First-principles data

When the (001) surface of EuMgPb (Pnma) (ending in Eu over Pb) is calculated with r2SCAN, the work function is 2.82 eV. When the (201) facet of CaIrAl (Pnma, orthorhombic) is calculated with r2SCAN, the work function is 3.19 eV. When the (001) facet of IrTe$_3$ (Pnnm, orthorhombic) is calculated with r²SCAN+rVV10, the work function is 4.78 eV. When the (010) facet of K$_5$Th$_4$Ir$_{12}$Si$_{12}$ (Cmmm, orthorhombic) is calculated with r²SCAN+rVV10, the work function is 2.10 eV. When the (11$\bar{2}$0) facet of NiAgCu$_2$Al$_6$ (P3m1, trigonal) (slab thickness = 4.1 Å) is calculated with r2SCAN, the work function is 4.56 eV. We ran MS0 on the (11$\bar{2}$0) facet of Zr$_2$C (R$\bar{3}$m, rhombohedral) (slab thickness = 8.3 Å) and found that its work function is 2.97 eV. We ran PBEsol on the (100) surface of V5Al3 (I4/mmm) (9.1 Å film) and found that its work function is 4.51 eV. We ran PBEsol on the (11$\bar{2}$0) facet of Nb$_2$CN (P$\bar{6}$m2, hexagonal) (slab thickness = 4.5 Å) and found that its work function is 4.01 eV.